DFT results

Formula, Symmetry, Theory, Result
CsV2O5, P21/c, r2SCAN+U, unit cell volume 552.3 Å³; number of formula units Z 4
CaGa5Si3, "P21/m, no. 11", DFT (r2SCAN), unit cell volume (36 atoms) 735.8 Å³
Sc2Sb, I4/mmm, r2SCAN+rVV10, unit cell volume 277.9 Å³; number of formula units Z 4
Hg3BeS4, "I-42m, no. 121", rev-vdW-DF2, unit cell volume 360.5 Å³; number of atoms in the cell 16
Ti4IrN3, P63/mmc, DFT (r2SCAN), unit cell volume (16 atoms) 174.4 Å³
WMoS4, "P-6m2, no. 187", optB88-vdW, unit cell volume 109.6 Å³; number of formula units Z 1
BaRh3Cu2, "P6/mmm, no. 191", DFT (LDA), unit cell volume (6 atoms) 98.31 Å³; volume per atom 16.39 Å³
wurtzite InSb, -, MACE-MPA-0+D3(BJ) (machine-learned potential), unit cell volume 138.8 Å³; number of atoms in the cell 4; volume per atom 34.71 Å³
Li4O, "P21/m, no. 11", DFT (r2SCAN), unit cell volume (40 atoms) 547.6 Å³
Y2CrN, "C2/m, no. 12", DFT (r2SCAN), unit cell volume (Z = 2) 163.9 Å³
rock-salt AgBr, Fm-3m, rev-vdW-DF2, unit cell volume (8 atoms) 191.4 Å³
La4Te3SeCl4, "Fmm2, no. 42", SevenNet-0+D3(BJ) (machine-learned potential), unit cell volume (Z = 4) 1607 Å³; volume per atom 33.47 Å³
Ca2WN2, C2/m, DFT (PBE), unit cell volume 334.5 Å³; number of formula units Z 4
CuSn2, "Fm-3m, no. 225", r2SCAN+SOC, unit cell volume (12 atoms) 264.8 Å³; volume per atom 22.07 Å³
FePd3, "P63/mmc, no. 194", DFT (r2SCAN), unit cell volume 115.1 Å³; number of atoms in the cell 8
HfZrAuAg, P4mm, DFT (r2SCAN), unit cell volume (Z = 1) 78.44 Å³